Computed values

Al₂GeTe (space group I4̄2d)
functional: DFT-r2SCAN
remark: signs depend on the cell's orientation
d14 (SHG): -71.2 pm/V